First-principles data

formula, symmetry, theory, remark, E_form [eV/atom]
V2AuC, P63/mmc, DFT-r2SCAN, -, -0.4
MgHg6Te7, R3m, DFT (LDA), doubtful: it includes the strain energy of another functional's geometry, -0.2
Ag1 S2 Sc1, R-3m, DFT-r2SCAN, -, -1.4
CsVO3 (caesium metavanadate), Pbcm, revPBE, it relaxed far from the starting structure, -2.3
B1 Ca1 Ni1 Pt3, Cmmm, DFT-r2SCAN, -, -0.6
Ba1 F6 Os1, R-3, DFT-r2SCAN, -, -2.8
Ca2 Mg6 Zn3, P-62m, DFT-r2SCAN, -, 0.0
Ge1 Rb1 Sb1 Te3, P2_1/m, r2SCAN+rVV10, -, -0.4
Ag1 Ca1 Ga3, I4mm, DFT-r2SCAN, -, -0.4
TiTaW4, Cmmm, DFT-r2SCAN, -, -0.1
Li1 O1 Sr1, P4/nmm, DFT-PBEsol, -, -1.9
V4O5(PO4)2, P1, r2SCAN+U, -, -2.5
Os1 Re1 Si2 Zr3, I4_1md, DFT-r2SCAN, -, -0.5
Al6 As1 P1 S4, C2/m, DFT-r2SCAN, -, -0.6
Ba2GaIrO6, Fm-3m, DFT-r2SCAN, -, -2.1
Zr4InSnN2, P-6m2, vdW-DF3-opt2, -, -1.2